Calculated properties

* titanium orthosilicate (TiSiO₄) (F4̄3m), point defect Al_Ti: r2SCAN with HSE06 band edges (remark: further charges may be stable) no. of unpaired e⁻ (charge 0) 1, no. of unpaired e⁻ (charge -1) 0.00
* ferroelectric orthorhombic zirconium(IV) oxide, point defect F_O, on the 4a site, fractional coordinates 0.13, 0.43, 0.36: r2SCAN with HSE06 band edges (remark: further charges may be stable) no. of unpaired e⁻ (charge +1) 0.00, no. of unpaired e⁻ (charge 0) 1
* ordered Ga₀.₂₅Al₀.₇₅As (P4̄3m), point defect As_Ga: r2SCAN with HSE06 band edges no. of unpaired e⁻ (charge +2) 0.00, no. of unpaired e⁻ (charge +1) 1, no. of unpaired e⁻ (charge 0) 0.00
* ordered Cd₀.₅Zn₀.₅S (Pna2₁), point defect S_Zn: r2SCAN with HSE06 band edges no. of unpaired e⁻ (charge +2) 0.00, no. of unpaired e⁻ (charge +1) 1, no. of unpaired e⁻ (charge 0) 0.00, no. of unpaired e⁻ (charge -1) 1, no. of unpaired e⁻ (charge -2) 0.00
* Cs₃LiTi₇O₁₆ (P1), point defect Nb_Ti, on the 1a site, fractional coordinates 0.28, 0.4, 0.37: r2SCAN with HSE06 band edges no. of unpaired e⁻ (charge +1) 0.00, no. of unpaired e⁻ (charge 0) 1, no. of unpaired e⁻ (charge -1) 0.00
* TiSnO₃ (P2₁/m), point defect Tiᵢ: r2SCAN+rVV10 with HSE06 band edges (remark: further charges may be stable) no. of unpaired e⁻ (charge +4) 0.00, no. of unpaired e⁻ (charge +3) 1, no. of unpaired e⁻ (charge +2) 0.00, no. of unpaired e⁻ (charge +1) 1
* rutile hafnium(IV) oxide, point defect Hfᵢ: r2SCAN with HSE06 band edges (remark: further charges may be stable) no. of unpaired e⁻ (charge -4) 0.00
* CaAlO(BO₃) (Ccc2), point defect Al_B: r2SCAN with HSE06 band edges no. of unpaired e⁻ (charge +1) 1, no. of unpaired e⁻ (charge 0) 0.00, no. of unpaired e⁻ (charge -1) 1
* monoclinic aluminum orthoniobate, point defect Nbᵢ: r2SCAN with HSE06 band edges no. of unpaired e⁻ (charge -1) 0.00
* RbZn₂(HPO₄)(PO₄) (P1̄), point defect Rbᵢ: r2SCAN with HSE06 band edges (remark: further charges may be stable) no. of unpaired e⁻ (charge +1) 0.00, no. of unpaired e⁻ (charge 0) 1
* magnesium carbodiimide (MgCN₂) (R3̄m), point defect S_N: r2SCAN with HSE06 band edges no. of unpaired e⁻ (charge +1) 0.00, no. of unpaired e⁻ (charge 0) 1, no. of unpaired e⁻ (charge -1) 0.00, no. of unpaired e⁻ (charge -2) 1, no. of unpaired e⁻ (charge -3) 0.00
* SrSnSi₃O₉ (P6̄c2), point defect Va_Si: r2SCAN with HSE06 band edges no. of unpaired e⁻ (charge -4) 0.00